First-principles data

* Bi2CrAlO6 [R3, rhombohedral], at the lattice parameters of Bi2CrGaO6: hybrid DFT (HSE06) largest local spin magnetic moment μ_spin 2.592 μB
* MgSe [Pmmn]: hybrid DFT (HSE06) calculated bandgap energy 3.6 eV [lab value: MgSe (zinc blende, F-43m): band gap = 4.05 eV (300 K)]
* Lu11Sn10 [I4/mmm, tetragonal]: DFT (r2SCAN) imaginary part of the interband dielectric function averaged over 800–2500 nm 31.4, ⟨σ_abs⟩/V over the 700–1350 nm band for a small sphere in H₂O 4.7 μm² per μm³, ⟨σ_abs⟩/V over the 400–700 nm band for a small sphere in H₂O 13.0 μm² per μm³
* OsB2/SiGe(110) stack: DFT (r2SCAN) interfacial energy 1.15 J m⁻²
* Ca2IrZn [Amm2, orthorhombic]: DFT (r2SCAN) volume-normalized absorption cross section of a small nanosphere in water (400–700 nm) 21 μm²/μm³, volume-normalized absorption cross section of a small nanosphere in water (700–1350 nm) 6.1 μm²/μm³
* wollastonite-type calcium metagermanate, holes: r2SCAN + spin-orbit coupling (remark: The holes are so heavy that they may hop rather than move in bands, which the calculation assumes) S (300 K, doping 1e+18 cm⁻³) 732 μV/K, S (300 K, doping 1e+19 cm⁻³) 534 μV/K, S (300 K, doping 1e+20 cm⁻³) 335 μV/K, S (300 K, doping 1e+21 cm⁻³) 135 μV/K
* Ag3In/diamond(100) stack: r2SCAN with HSE06 band edges (remark: this method failed its lab check) ΦBn 4.32 eV, ΦBp 0.98 eV
* CaPu4O12 [C2/m]: DFT (r2SCAN) electron effective mass 7.50 m0
* Fe7(HPO4)4(PO4)2 [P-1, triclinic]: r2SCAN+U shifted to the HSE06 gap direct-transition absorption onset at α = 1 × 10⁴ cm⁻¹ 3.98 eV, calculated absorption onset energy minus bandgap 0.39 eV, direct-transition absorption onset at α = 10 × 10⁴ cm⁻¹ 6.45 eV, coefficient of direct absorption for 589 nm light 0.00 per μm, theoretical maximum power conversion efficiency of a 0.5 μm thick solar cell from direct absorption 0.1 %
* TiPt6Sn [P4/mmm]: DFT (r2SCAN) calculated bandgap energy 0.0 eV
* Ag3TiF9 [Cc, monoclinic]: DFT (r2SCAN) energy above the hull (EAH) 33 meV atom⁻¹, cohesive energy of the solid 3.81 eV per atom, ρ 4.52 g/cm3
* KSrAsO4 [P2_12_12_1, orthorhombic]: DFT (r2SCAN) 2p-projected electron count per O site in the occupied bands 5.1, normalized first moment of the occupied O 2p projected density of states about the VBM -1.64 eV
* Ce2NiF10·8H2O [P2_1/c, monoclinic]: hybrid DFT (HSE06) calculated bandgap energy 2.1 eV
* Y3MgRuIr2Zn2 [Amm2, orthorhombic], 99Ru nuclear gamma resonance (NGR) spectrum: DFT (r2SCAN) Ru isomer shift δ (vs. Ru metal) -0.21 mm/s, Ru quadrupole coupling constant -0.32 mm/s, Ru-site Vzz -4.17 ×10²¹ V/m², Ru quadrupolar asymmetry parameter ηQ 0.42
* CsKOsBr6 [C2, monoclinic]: r2SCAN+rVV10 energy above the hull (EAH) 121 meV atom⁻¹, cohesive energy of the solid 3.10 eV per atom, ρ 4.04 g/cm3, formation energy with SOC -0.977 eV per atom
* BaHo2PdO5 [P4/mbm, tetragonal], neutral O vacancy, 8k site at (0.36, 0.86, 0.26), O-rich conditions: DFT (r2SCAN) energy of formation with atoms fixed at their unrelaxed positions 4.99 eV, change in net magnetisation with 4f moments omitted 0.0 μB
* C16H12F2N2O2 [P-1]: r2SCAN+rVV10 2p-projected electron count per N site in the occupied bands 3.8, normalized first moment of the occupied N 2p projected density of states about the VBM -4.68 eV, 2p-projected electron count per F site in the occupied bands 5.3, normalized first moment of the occupied F 2p projected density of states about the VBM -6.30 eV
* Ti2Si2O7 [C2/m, monoclinic]: r2SCAN+U ΔEf -3.1 eV per atom
* a-La2O3, substitutional In impurity at the La site, arithmetic mean over sites: hybrid DFT (HSE06) (remark: this method failed its lab check; a learned potential made the glass) U_eff = E(q+1) + E(q−1) − 2E(q) at q = -1 -0.71 eV
* ScSe5 [Cmcm, orthorhombic]: r2SCAN+rVV10 atomic volume 26 Å³/atom
* chalcopyrite silver indium sulfide: r2SCAN+rVV10 modulus of rigidity 13 GPa, E-modulus 38 GPa
* Ba3CaRu2O9 [P-3m1, trigonal]: DFT (r2SCAN) splitting between the top valence band and the next same-spin band 0.03 eV
* RbCoAsCl6 [C2, monoclinic]: r2SCAN+U+rVV10 energy above the hull (EAH) 70 meV atom⁻¹, ρ 2.79 g/cm3
* ordered Hf0.5Ti0.5Rh [P4/mmm, tetragonal]: DFT (r2SCAN) L* value 74, color coordinate a* 2, yellowness (b*) 1, chroma in the CIE L*a*b* colour space 2